{"compound": "CaSb2F12", "space_group": "C2", "method": "r2SCAN+rVV10", "hole density of states mass [m_e]": 17, "effective density of valence states at 300 K [per cm³]": 1.8e+21, "distance to the next valence band [eV]": 0.00}
{"compound": "Ti2Te", "space_group": "P6_3/mmc", "method": "hybrid DFT (HSE06)", "lowest optical phonon at the zone centre (negative if imaginary) [cm⁻¹]": 80.03}
{"compound": "Sr3Al2P4", "space_group": "C2/c", "system": "300 K", "method": "DFT (r2SCAN)", "lattice thermal conductivity within one 100 nm grain (a) [W/(m K)]": 1.6, "lattice thermal conductivity within one 100 nm grain (b) [W/(m K)]": 1.7, "lattice thermal conductivity within one 100 nm grain (c) [W/(m K)]": 1.4}
{"compound": "HgCd2Te3", "space_group": "Cc", "system": "(101) surface plane, HgCd2Te3 termination above HgCd2Te3, from the bulk band edges", "method": "r2SCAN+rVV10", "surface ionization energy [eV]": 5.36}
{"compound": "manganese tris(metaphosphate)", "space_group": "Cc", "method": "r2SCAN+U", "site moments (Mn) [μB]": 3.35}
{"compound": "ZnFeAlO4", "space_group": "Imma", "system": "(001) surface plane, half a layer of Al2O4 termination above Zn", "method": "r2SCAN+U", "surface energy [J/m2]": 2.25}
{"compound": "Li2YScSe4", "space_group": "P2/m", "method": "DFT (r2SCAN)", "calculated least direct gap [eV]": 1.72}
{"compound": "Nb4W2Ga3C3", "space_group": "C2/c", "method": "DFT (r2SCAN)", "plasma frequency [eV]": 3.72, "rms Fermi velocity [×10⁵ m/s]": 4.38, "resistivity times mean free path [×10⁻¹⁶ Ω m²]": 16.6, "lowest plasma frequency [eV]": 2.08, "highest plasma frequency [eV]": 4.36, "resistivity times mean free path along best axis [×10⁻¹⁶ Ω m²]": 12.4}